Formula, Space group, Functional, Result
CsCuTiSeS2, "Pnma, No. 62", r²SCAN+rVV10, cell volume V 562.8 Å³; number of formula units Z 4
BaHS(BH4), "Cm, No. 8", r2SCAN, cell volume V 235.5 Å³; number of formula units Z 2
BaMg4Sn2Si, "P4/mmm, No. 123", PET-MAD-S 1.6 (machine-learned potential), cell volume V (8 atoms) 208.7 Å³
purple plague (AuAl2), "Fm-3m, No. 225", PET-OMat-S (machine-learned potential), cell volume V 221.5 Å³; number of atoms in the cell 12; volume per atom 18.46 Å³
In2ScAl5N8, "Cm, No. 8", r2SCAN, cell volume V 386.0 Å³; number of atoms in the cell 32
TiVZn4, "P4/mmm, No. 123", rev-vdW-DF2, cell volume V (6 atoms) 85.38 Å³
AuCu3-type LaSn3, -, LDA, cell volume V (4 atoms) 102.9 Å³
Ba2ZnAl7, "P-4m2, No. 115", PBEsol, cell volume V (10 atoms) 226.2 Å³
Ti2Ga, "P63/mmc, No. 194", PBE, cell volume V (Z = 2) 97.11 Å³
WGa, "Cmcm, No. 63", r2SCAN, cell volume V (Z = 4) 121.0 Å³
Rh5CuIn4Ga2, "Pmmn, No. 59", r²SCAN+rVV10, cell volume V 370.6 Å³; number of atoms in the cell 24
SnGe3Te4, "Pm, No. 6", rev-vdW-DF2, cell volume V 232.4 Å³; number of formula units Z 1